| Crystal | Space group | Case | Functional | Result |
|---|---|---|---|---|
| Ti₀.₅Zn₀.₅NiSb | F4̄3m | random alloy | DFT (r2SCAN) | average Ti–Ni nearest-neighbor distance 2.53 Å; average Zn–Ni nearest-neighbor distance 2.59 Å |
| Cu₀.₁₂₅Ag₀.₈₇₅GaS₂ | I4̄2d | random alloy | DFT (r2SCAN) | average Cu–S nearest-neighbor distance 2.35 Å; average Ag–S nearest-neighbor distance 2.55 Å |
| Cd₀.₂₅Zn₀.₇₅SnAs₂ | I4̄2d | random alloy | r2SCAN+rVV10 | average Cd–As nearest-neighbor distance 2.61 Å; average Zn–As nearest-neighbor distance 2.46 Å |
| Ba₄Nb₁.₇₅Ta₀.₂₅O₉ | P6₃/m | random alloy | DFT (r2SCAN) | average Nb–O nearest-neighbor distance 2.03 Å; average Ta–O nearest-neighbor distance 2.02 Å |
| Ca₀.₂₅Sr₀.₇₅Rh₂Ge₂ | I4/mmm | random alloy | DFT (r2SCAN) | average Ca–Rh nearest-neighbor distance 3.38 Å; average Ca–Ge nearest-neighbor distance 3.26 Å; average Sr–Rh nearest-neighbor distance 3.41 Å; average Sr–Ge nearest-neighbor distance 3.28 Å |
| Bi₂Fe₁.₅Al₂.₅O₉ | Pbam | random alloy | r2SCAN+U | average Fe–O nearest-neighbor distance 1.98 Å; average Al–O nearest-neighbor distance 1.85 Å |
| ZnSn₀.₅Ge₀.₅As₂ | I4̄2d | random alloy | r2SCAN+rVV10 | average Sn–As nearest-neighbor distance 2.60 Å; average Ge–As nearest-neighbor distance 2.45 Å |
| Mg0.9Zn0.1WO4 | P2/c | random alloy | DFT (r2SCAN) | average Mg–O nearest-neighbor distance 2.09 Å; average Zn–O nearest-neighbor distance 2.11 Å |
| Ba0.75Sr2.25GeO | Pnma | random alloy | r2SCAN+rVV10 | average Ba–O nearest-neighbor distance 2.68 Å; average Sr–O nearest-neighbor distance 2.56 Å |
| LaTi₀.₇₅Ga₀.₂₅O₃ | Pnma | random alloy | r2SCAN+U | average Ti–O nearest-neighbor distance 2.05 Å; average Ga–O nearest-neighbor distance 2.00 Å |
| BiFe₀.₇₅Al₀.₂₅O₃ | R3c | random alloy | r2SCAN+U | average Fe–O nearest-neighbor distance 2.03 Å; average Al–O nearest-neighbor distance 1.95 Å |
| Y0.75Lu1.25O3 | Ia-3 | random alloy | DFT (r2SCAN) | average Y–O nearest-neighbor distance 2.27 Å; average Lu–O nearest-neighbor distance 2.24 Å |
| W₀.₇₅Cr₀.₂₅ | Im3̄m | random alloy | DFT (r2SCAN) | mean separation between nearest-neighbor tungsten atoms 2.70 Å; average W–Cr nearest-neighbor distance 2.68 Å; mean separation between nearest-neighbor chromium atoms 2.66 Å |
| Zn₀.₃₇₅Mg₀.₆₂₅GeP₂ | I4̄2d | random alloy | DFT (r2SCAN) | average Zn–P nearest-neighbor distance 2.40 Å; average Mg–P nearest-neighbor distance 2.51 Å |
| Y₀.₆₂₅Gd₀.₃₇₅TiO₃ | Pnma | random alloy | r2SCAN+U | average Y–O nearest-neighbor distance 2.44 Å; average Gd–O nearest-neighbor distance 2.46 Å |
| Mg₀.₇₃₃Tb₀.₂₆₇S | Fm3̄m | random alloy | DFT (r2SCAN) | average Mg–S nearest-neighbor distance 2.63 Å; average Tb–S nearest-neighbor distance 2.75 Å |